Simulation summary

Na3Tl2InI6 (C2/m) was studied in r2SCAN+rVV10, where its average Bader volume of Na equals 10.4 Å³, its average Bader volume of Tl equals 33.3 Å³, its average Bader volume of In equals 32.4 Å³ and its average Bader volume of I equals 52.7 Å³.

Y2MgPt4Si3 (P-4m2) was studied in r²SCAN, where its average Bader volume of Y equals 15.1 Å³, its average Bader volume of Mg equals 5.3 Å³, its average Bader volume of Pt equals 25.6 Å³ and its average Bader volume of Si equals 13.1 Å³.